Computed values

hexagonal Mg6Ca2Ge3 (space group P-62m) / r2SCAN / Bader volume averaged over Ca sites 16.4 Å³ / Bader volume averaged over Mg sites 9.9 Å³ / Bader volume averaged over Ge sites 50.6 Å³
FrNa2BS3 (space group Pmmn) / r2SCAN+rVV10 / Bader volume averaged over Fr sites 42.3 Å³ / Bader volume averaged over Na sites 9.6 Å³ / Bader volume averaged over B sites 4.4 Å³ / Bader volume averaged over S sites 35.9 Å³
Ca3NpHf2N6 (space group C2/m) / r2SCAN / Bader volume averaged over Ca sites 11.9 Å³ / Bader volume averaged over Np sites 16.4 Å³ / Bader volume averaged over Hf sites 11.0 Å³ / Bader volume averaged over N sites 15.1 Å³
tetragonal AcBaK2F8 (space group I-4m2) / r2SCAN / Bader volume averaged over K sites 19.0 Å³ / Bader volume averaged over Ba sites 24.0 Å³ / Bader volume averaged over Ac sites 21.2 Å³ / Bader volume averaged over F sites 16.9 Å³
monoclinic ordered CuI0.5Cl1.5 (space group Pm) / r2SCAN+U+rVV10 / Bader volume averaged over Cu sites 11.8 Å³ / Bader volume averaged over I sites 36.5 Å³ / Bader volume averaged over Cl sites 27.8 Å³
tetragonal AlPt9Ta2 (space group P4/mmm) / r2SCAN / Bader volume averaged over Ta sites 11.7 Å³ / Bader volume averaged over Pt sites 17.2 Å³ / Bader volume averaged over Al sites 6.0 Å³
omega-Nb (space group P6/mmm) / r2SCAN / Bader volume averaged over Nb sites 18.4 Å³
orthorhombic RuTaSe4 (space group Pmn21) / r2SCAN+rVV10 / Bader volume averaged over Ru sites 14.7 Å³ / Bader volume averaged over Ta sites 12.8 Å³ / Bader volume averaged over Se sites 25.4 Å³
orthorhombic Cr5Mo (space group Cmmm) / r2SCAN / Bader volume averaged over Mo sites 16.9 Å³ / Bader volume averaged over Cr sites 12.6 Å³
C12H11CuIN3O (space group P-1) / r2SCAN+rVV10 / Bader volume averaged over Cu sites 13.4 Å³ / Bader volume averaged over C sites 9.9 Å³ / Bader volume averaged over O sites 19.9 Å³ / Bader volume averaged over N sites 12.5 Å³ / Bader volume averaged over H sites 6.2 Å³ / Bader volume averaged over I sites 48.4 Å³
orthorhombic InCs3I4 (space group Cmmm) / r2SCAN+rVV10 / Bader volume averaged over Cs sites 41.7 Å³ / Bader volume averaged over In sites 36.2 Å³ / Bader volume averaged over I sites 60.9 Å³
Chevrel-phase Mo6NaSe8 / r2SCAN / Bader volume averaged over Na sites 10.2 Å³ / Bader volume averaged over Mo sites 14.1 Å³ / Bader volume averaged over Se sites 28.3 Å³
rhombohedral Ba2CaB2O6 (space group R-3m) / r2SCAN / Bader volume averaged over Ba sites 23.2 Å³ / Bader volume averaged over Ca sites 11.2 Å³ / Bader volume averaged over B sites 1.6 Å³ / Bader volume averaged over O sites 15.2 Å³
AgTe2O6 (space group P-31m) / r2SCAN / Bader volume averaged over Ag sites 19.6 Å³ / Bader volume averaged over Te sites 10.4 Å³ / Bader volume averaged over O sites 14.6 Å³
tetragonal AgLaSbO (space group P4/nmm) / r2SCAN / Bader volume averaged over La sites 20.8 Å³ / Bader volume averaged over Ag sites 20.3 Å³ / Bader volume averaged over Sb sites 34.7 Å³ / Bader volume averaged over O sites 13.8 Å³
rhombohedral Ni12BaP6 (space group R-3m) / r2SCAN / Bader volume averaged over Ba sites 24.5 Å³ / Bader volume averaged over Ni sites 11.3 Å³ / Bader volume averaged over P sites 14.4 Å³
rhombohedral MgZrB2O6 (space group R-3) / r2SCAN / Bader volume averaged over Mg sites 4.8 Å³ / Bader volume averaged over Zr sites 10.0 Å³ / Bader volume averaged over B sites 1.5 Å³ / Bader volume averaged over O sites 13.5 Å³
orthorhombic ReMg2KN4 (space group Pmn21) / r2SCAN / Bader volume averaged over K sites 17.4 Å³ / Bader volume averaged over Mg sites 5.8 Å³ / Bader volume averaged over Re sites 12.9 Å³ / Bader volume averaged over N sites 18.8 Å³
rhombohedral VAl3Mg2S8 (space group R-3m) / r2SCAN / Bader volume averaged over Mg sites 6.3 Å³ / Bader volume averaged over Al sites 4.7 Å³ / Bader volume averaged over V sites 9.9 Å³ / Bader volume averaged over S sites 28.7 Å³
triclinic C12H16O4 (space group P-1) / r2SCAN+rVV10 / Bader volume averaged over C sites 8.4 Å³ / Bader volume averaged over H sites 6.2 Å³ / Bader volume averaged over O sites 15.4 Å³
tetragonal InMg2Ba (space group P4/nmm) / r2SCAN / Bader volume averaged over Ba sites 32.1 Å³ / Bader volume averaged over Mg sites 22.9 Å³ / Bader volume averaged over In sites 53.8 Å³
triclinic CuAgCl6 (space group P-1) / r2SCAN+rVV10 / Bader volume averaged over Ag sites 18.6 Å³ / Bader volume averaged over Cu sites 11.4 Å³ / Bader volume averaged over Cl sites 28.6 Å³
monoclinic ZnNi5Ti6 (space group C2/m) / r2SCAN / Bader volume averaged over Ti sites 10.5 Å³ / Bader volume averaged over Ni sites 17.0 Å³ / Bader volume averaged over Zn sites 16.2 Å³
cubic AlPd12Y4 (space group Im-3m) / r2SCAN / Bader volume averaged over Y sites 13.9 Å³ / Bader volume averaged over Pd sites 19.5 Å³ / Bader volume averaged over Al sites 5.6 Å³
tetragonal KBr2F11 (space group I4/mcm) / r2SCAN / Bader volume averaged over K sites 19.5 Å³ / Bader volume averaged over Br sites 9.3 Å³ / Bader volume averaged over F sites 16.0 Å³
triclinic C10H9ClO3 (space group P-1) / r2SCAN+rVV10 / Bader volume averaged over C sites 9.7 Å³ / Bader volume averaged over H sites 5.0 Å³ / Bader volume averaged over O sites 15.6 Å³ / Bader volume averaged over Cl sites 31.2 Å³
tetragonal Ti2Cu2Eu2Ba2O11 (space group P4/mmm) / r2SCAN+U / Bader volume averaged over Ba sites 21.6 Å³ / Bader volume averaged over Eu sites 14.7 Å³ / Bader volume averaged over Cu sites 9.8 Å³ / Bader volume averaged over Ti sites 6.5 Å³ / Bader volume averaged over O sites 12.1 Å³
rhombohedral KBaYB2O6 (space group R3m) / r2SCAN / Bader volume averaged over K sites 17.6 Å³ / Bader volume averaged over Ba sites 23.6 Å³ / Bader volume averaged over Y sites 12.3 Å³ / Bader volume averaged over B sites 1.6 Å³ / Bader volume averaged over O sites 15.7 Å³
tetragonal RhPd2O6 (space group P42/mnm) / r2SCAN / Bader volume averaged over Pd sites 10.9 Å³ / Bader volume averaged over Rh sites 10.6 Å³ / Bader volume averaged over O sites 10.5 Å³
rhombohedral La3TlRb4O8 (space group R-3m) / r2SCAN / Bader volume averaged over Rb sites 24.6 Å³ / Bader volume averaged over Tl sites 18.4 Å³ / Bader volume averaged over La sites 19.1 Å³ / Bader volume averaged over O sites 16.4 Å³
tetragonal ordered Y3In0.5Al0.5 (space group P4/mmm) / r2SCAN / Bader volume averaged over Y sites 23.5 Å³ / Bader volume averaged over In sites 43.9 Å³ / Bader volume averaged over Al sites 41.2 Å³
CuZn3W4O16 (space group P2) / r2SCAN+U / Bader volume averaged over Cu sites 8.9 Å³ / Bader volume averaged over Zn sites 8.7 Å³ / Bader volume averaged over W sites 8.8 Å³ / Bader volume averaged over O sites 12.1 Å³